First-principles data

orthorhombic ZnIn$_2$O$_4$ (Pnma) | r2SCAN shifted to the HSE06 gap | calculated excess of the optical onset over the energy gap: 0.71 eV | E$_{onset}$ (direct absorption, α = 10/μm): 4.07 eV | direct-transition absorption coefficient α(589 nm): 0.00 per μm | maximum theoretical PV efficiency for a 0.5-micrometer-thick absorber (direct absorption only): 6.1 %
Na3GdMn3O3(AsO4)3 (P63/m) | r2SCAN+U | electron occupation of the 4s subshell per arsenic atom: 0.5 | VBM-referenced center of mass of the occupied As 4s partial DOS: -9.73 eV | electron occupation of the 4p subshell per arsenic atom: 1.2 | VBM-referenced center of mass of the occupied As 4p partial DOS: -6.07 eV | electron occupation of the 2p subshell per oxygen atom: 5.0 | VBM-referenced center of mass of the occupied O 2p partial DOS: -3.68 eV
cubic Cs$_2$MnSnBr$_6$ (Fm-3m) | r2SCAN+U+rVV10 | hull distance: 17 meV per atom | volumetric mass density: 4.41 g/cm3 | SOC-corrected formation energy: -1.477 eV per atom
Pu(BH4)3 (Fm-3c) | DFT (r2SCAN) | ΔE$_f$: -0.29 eV per atom
orthorhombic perovskite SrNbO$_3$(010)/cubic Si(100) stack | r2SCAN+rVV10 with HSE06 band edges (remark: this method failed a lab check: a barrier's change between two metals on one substrate) | n-type barrier height: 0.65 eV | p-type barrier height: 0.47 eV
cubic NaAsF$_6$ (Fm-3m) | DFT (r2SCAN) | average partial charge on sodium by Bader partitioning: 0.93 e | average partial charge on arsenic by Bader partitioning: 3.30 e | average partial charge on fluorine by Bader partitioning: -0.71 e
P63/mmc V2GaC(0001) on F-43m GaAs(111)B | r2SCAN+rVV10 | minimum interfacial distance: 2.47 angstrom | interface dipole (ID): -0.422 eV
LiBC (P63/mmc) | hybrid DFT (HSE06) | calculated band gap: 1.61 eV
monoclinic Bi$_7$Ta$_3$O$_{18}$ (C2/m), electrons | r2SCAN+SOC | Seebeck coefficient at room temperature and a carrier concentration of 1e+18 cm⁻³: -606 μV/K | Seebeck coefficient at room temperature and a carrier concentration of 1e+19 cm⁻³: -408 μV/K | Seebeck coefficient at room temperature and a carrier concentration of 1e+20 cm⁻³: -216 μV/K | Seebeck coefficient at room temperature and a carrier concentration of 1e+21 cm⁻³: -42 μV/K
monoclinic CsKTe$_5$ (Cm) | r2SCAN+rVV10 | conduction-band effective mass: 0.24 m_e
orthorhombic CaAuSi (Pnma) | DFT (r2SCAN) | DOS at E$_F$ with SOC: 0.39 per eV per atom
tetragonal Y$_2$NiGa (P4/mmm) | DFT (r2SCAN) | mean imaginary dielectric constant ε₂ due to interband transitions at wavelengths of 800 to 2500 nm: 32